Calculated properties

GLLB-SC predicts that Cd$_{2}$HgTe$_{6}$Zn$_{3}$ [P3m1] has an electron effective mass of 0.06 electron masses.

LDA predicts that La$_{2}$NbO$_{8}$Ta [C2] (remark: doubtful) has an electron effective mass of 3.04 electron masses.

HSE06+D3 predicts that Bi$_{2}$Te$_{3}$ [P$\bar{3}$m1] (-1% biaxial strain in the (0001) plane) has an electron effective mass of 0.13 electron masses. Measurements on unstrained Bi2Te3 (tetradymite, R-3m) find an electron mass of 0.58 m_e (density-of-states).

r2SCAN+U gives CoMg$_{14}$O$_{16}$V [Pmmm] an electron effective mass of 13.00 electron masses.

SOGGA11 predicts that Hg$_{2}$S$_{3}$SeZn$_{2}$ [Cm] has an electron effective mass of 0.14 electron masses.

r2SCAN+rVV10 predicts that PuRb$_{2}$S$_{4}$Sc [P2/m] has an electron effective mass of 10.00 electron masses.

r2SCAN+rVV10 predicts that La2AgInSe5 [Pnma] has an electron effective mass of 0.43 electron masses.

r2SCAN+rVV10 predicts that Br$_{5}$Cs$_{2}$OTc [I4mm] has an electron effective mass of 8.00 electron masses.